First-principles data

- AgAl₃B₄O₁₂ [R32, no. 155]: r2SCAN log moment slope with log volume 0.16, hydrostatic bulk modulus 169 GPa
- InCu₂Te₂S [Cc, no. 9]: r2SCAN+rVV10 elastic constant (C11) 94.3 GPa, elastic constant (C12) 48.2 GPa, elastic constant (C13) 43.2 GPa, elastic constant (C22) 97.2 GPa, elastic constant (C23) 43.7 GPa, elastic constant (C33) 96.9 GPa
- ZnSiP [C2/m, no. 12]: r2SCAN with spin–orbit coupling (remark: The undoped crystal's own electrons and holes change the coefficient by 10 μV/K or more up to 10¹⁹ per cm³ at 300 K, up to 10²⁰ at 600 K and up to 10²⁰ at 900 K, and the second set's often at heavier doping and lower temperature too. Those values, of which some even have their sign reversed, hang on the overlap, and on giving electrons and holes the same relaxation time. r2SCAN can close a real gap. HSE06 gives these bands a gap of 0.37 eV) undoped conductivity over relaxation time (third, 300 K) 0.25 ×10¹⁸ per Ω m s, undoped conductivity over relaxation time (third, 600 K) 0.75 ×10¹⁸ per Ω m s, undoped conductivity over relaxation time (third, 900 K) 2.0 ×10¹⁸ per Ω m s
- copper antimony ditelluride (CuSbTe₂) [Pnma, no. 62], for T = 300 K: r2SCAN+rVV10 frequency below which heat is carried in 100 nm grains (50%) 35 cm-1, frequency below which heat is carried in 100 nm grains (90%) 75 cm-1
- PrRb₂Cl₅ [Pnma, no. 62]: r2SCAN+rVV10 nearest neighbours (Pr–Cl) 2.78 Å, nearest neighbours (Rb–Cl) 3.23 Å
- Os₄PrB₄(100) slab [P4₂/n, no. 86], half a plane of Pr termination above Os: r2SCAN tensile surface stress averaged over directions 0.5 N/m
- OsTi₂O₆ [P2₁/c, no. 14]: r2SCAN+U energy above competing phases 19 meV/atom
- ordered MgSe₀.₂S₀.₈ [I4/mmm, no. 139], Vac_{S}, Wyckoff position 4e at (0, 0, 0.1): r2SCAN with HSE06 band edges (remark: further charges may be stable) zero phonon line (hole capture at charge +1) 2.23 eV, relaxation energy (hole capture at charge +1) 0.78 eV, mean phonon energy (hole capture at charge +1) 35 meV, lower bound on the Huang Rhys factor (hole capture at charge +1) 22.2, classical barrier to nonradiative capture (hole capture at charge +1) 0.68 eV, emission peak if radiative (hole capture at charge +1) 1.45 eV
- Ni₆Sc₂B [R3̄m, no. 166]: r2SCAN field gradient Vzz (Sc) -0.55 ×10²¹ V/m², field gradient's asymmetry (Sc) 0.00, quadrupole coupling size (Sc) 2.93 MHz, highest NQR line (Sc) 0.628 MHz, field gradient Vzz (Ni) 1.63 ×10²¹ V/m², field gradient's asymmetry (Ni) 0.60
- MnBi₂CaO₆ [R3, no. 146]: r2SCAN+U electron density of states mass 1.4 m_e, effective density of conduction states at 300 K 4.1e+19 per cm³, distance to the next conduction band of its spin 0.19 eV, hole mass 6.3 m_e, hole density of states mass 9.4 m_e, effective density of valence states at 300 K 7.3e+20 per cm³
- La₀.₈Ga₀.₂O₁.₅–GaN interface: r2SCAN with hybrid band edges (remark: a learned potential made the glass; this method failed a lab check: barrier for electrons) electron barrier 1.585 eV
- In₃Mn₅O₁₂ [P1, no. 1]: r2SCAN+U log moment slope with log volume 0.19, hydrostatic bulk modulus 165 GPa
- Pb4Cu(SO4)2(OH)6 [P-1]: r2SCAN rms displacement along one axis at 298 K (Pb) 0.116 Å, rms displacement along one axis at 298 K (Cu) 0.108 Å, rms displacement along one axis at 298 K (H) 0.176 Å, rms displacement along one axis at 298 K (S) 0.113 Å, rms displacement along one axis at 298 K (O) 0.137 Å
- Pb₂KCsAs₂ [P3m1, no. 156]: r2SCAN with spin–orbit coupling r2SCAN gap with the coupling 0.38 eV
- PaO(OH)Se [P21/m]: r2SCAN electrons per atom (filled shells, Pa 6d) 1.7, band centre from the valence band top (filled shells, Pa 6d) -4.69 eV, electrons per atom (filled shells, Pa 5f) 1.5, band centre from the valence band top (filled shells, Pa 5f) -3.27 eV, electrons per atom (filled shells, O 2p) 4.7, band centre from the valence band top (filled shells, O 2p) -5.01 eV
- NpScLi₂Cl₈ [P2/m, no. 10]: r2SCAN+rVV10 nearest neighbours (Sc–Cl) 2.47 Å, nearest neighbours (Li–Cl) 2.58 Å, nearest neighbours (Np–Cl) 2.68 Å
- tetragonal Fe₂B(101)/hexagonal YSi₂(101̄0): r2SCAN+rVV10 work of separation 3.76 J/m², shortest distance across 2.09 Å, contact potential -0.34 eV
- Ga₅Er₃ [Pnma, no. 62]: r2SCAN nearest neighbours (Ga–Ga) 2.60 Å, nearest neighbours (Er–Ga) 2.81 Å
- Ir₃CoY₂ [R3̄m, no. 166]: r2SCAN volume 17.3 Å³/atom
- Pd₃Ni₂Fe₂ [C2/m, no. 12]: r2SCAN states at the Fermi level per eV per atom of its element (Fe 3d) 0.82, states at the Fermi level per eV per atom of its element (Ni 3d) 0.92, states at the Fermi level per eV per atom of its element (Pd 4d) 0.30
- ReMnF₆ [P2/c, no. 13]: r2SCAN+U bulk modulus 21 GPa
- Li3CrO4 [Pc]: r2SCAN+U effective density of valence states at 300 K 4.8e+20 per cm³, distance to the next valence band of its spin 0.00 eV, distance to the valence top of the other spin 2.38 eV
- In₁₁GdGe₆Te₃₅Se [P1, no. 1]: r2SCAN+rVV10 (remark: the magnetic order is undecided) largest atomic moment 7.01 μB, magnetisation 0.04 T, lead of parallel spins over the best other order 0.0 meV per magnetic atom
- Ag₅MgSc₆ [Immm, no. 71]: r2SCAN shear modulus 33.4 GPa, Young's modulus 88.0 GPa, Poisson ratio 0.32, density 5.67 g/cm³, hydrostatic bulk modulus 80.8 GPa, universal anisotropy index 1.0
- Rh₂Ti₂SbAs [P4̄m2, no. 115]: HSE06 lowest optical phonon at the zone centre (negative if imaginary) 120.5 cm⁻¹
- ZnCu₂Pt [P4/mmm, no. 123]: r2SCAN formation energy -0.33 eV/atom
- tellurium (Te) [R3̄, no. 148], Hᵢ: r2SCAN+rVV10 with HSE06 band edges transition level above valence band (+1/-1) 0.51 eV, transition level below conduction band (+1/-1) 0.39 eV
- Ag₄La₃Ba [P4/mmm, no. 123], La_{Ba}×, 32-atom simulation cell: HSE06 density of states within about 0.4 eV of the Fermi level 0.746 states/eV per atom
- tetragonal CdSnP₂(101)/tetragonal ZnSnAs₂(101) junction, lattice match 3: r2SCAN+rVV10 (remark: not checked against measurements) valence offset (film less substrate) -0.39 eV, conduction offset (film less substrate) 0.16 eV
- CuAg₃La₂ [Cm, no. 8]: r2SCAN+SOC volume 23.3 Å³/atom
- PdRu₂La₆ [C2/m, no. 12]: r2SCAN interband ε2 (3 eV) 14, interband ε2 (5 eV) 5.8
- Ca3Zn9Al2 [Immm], (100) surface, ending in Ca3Zn9Al2 over Ca3Zn9Al2: r2SCAN outer atoms move out from slab middle (Al) -0.06 Å